Computed values

## AgSSb (space group Pnma)
r²SCAN with spin–orbit coupling results
remark: The undoped crystal's own electrons and holes change the coefficient by 10 μV/K or more up to 10¹⁸ per cm³ at 300 K, up to 10¹⁹ at 600 K and up to 10²⁰ at 900 K, and the second set's often at heavier doping and lower temperature too. Those values, of which some even have their sign reversed, hang on the gap, and on giving electrons and holes the same relaxation time. r2SCAN usually makes a gap too narrow
Seebeck coefficient along a at zero doping and T = 300 K: 185 μV/K
Seebeck coefficient along a at zero doping and T = 600 K: 155 μV/K
Seebeck coefficient along a at zero doping and T = 900 K: 128 μV/K
intrinsic Seebeck coefficient along the b axis at 600 K: -110 μV/K
intrinsic Seebeck coefficient along the b axis at 900 K: -138 μV/K

## ZrTe5 (zirconium pentatelluride) (space group Cm)
r²SCAN with spin–orbit coupling results
remark: The undoped crystal's own electrons and holes change the coefficient by 10 μV/K or more up to 10¹⁸ per cm³ at 300 K, up to 10¹⁹ at 600 K and up to 10²⁰ at 900 K, and the second set's often at heavier doping and lower temperature too. Those values hang on the gap, and on giving electrons and holes the same relaxation time. r2SCAN usually makes a gap too narrow. HSE06 gives these bands a gap of 0.29 eV
thermoelectric power of the undoped crystal at 300 K: 43 μV/K
thermoelectric power of the undoped crystal at 600 K: 16 μV/K
thermoelectric power of the undoped crystal at 900 K: 8 μV/K

## Bi2Ge2Te5 (space group R3m)
r²SCAN with spin–orbit coupling results
remark: The undoped crystal's own electrons and holes change the coefficient by 10 μV/K or more up to 10¹⁹ per cm³ at 300 K, up to 10²⁰ at 600 K and up to 10²⁰ at 900 K, and the second set's often at heavier doping and lower temperature too. Those values, of which some even have their sign reversed, hang on the overlap, and on giving electrons and holes the same relaxation time. r2SCAN can close a real gap. HSE06 gives these bands no gap
Seebeck coefficient along a at zero doping and T = 300 K: 49 μV/K
Seebeck coefficient along a at zero doping and T = 600 K: -1 μV/K
Seebeck coefficient along a at zero doping and T = 900 K: -29 μV/K

## Ge2Ir2Sr (space group I4/mmm)
r²SCAN with spin–orbit coupling results
remark: The undoped crystal's own electrons and holes change the coefficient by 10 μV/K or more up to 10²¹ per cm³ at 300 K, up to 10²¹ at 600 K and up to 10²¹ at 900 K, and the second set's often at heavier doping and lower temperature too. Those values, of which some even have their sign reversed, hang on the overlap, and on giving electrons and holes the same relaxation time. HSE06 gives these bands no gap
Seebeck coefficient along a at zero doping and T = 300 K: -1 μV/K
Seebeck coefficient along a at zero doping and T = 600 K: -2 μV/K
Seebeck coefficient along a at zero doping and T = 900 K: -3 μV/K
Seebeck coefficient S_c of the undoped material at 300 K: 0 μV/K
Seebeck coefficient S_c of the undoped material at 600 K: 0 μV/K
Seebeck coefficient S_c of the undoped material at 900 K: -1 μV/K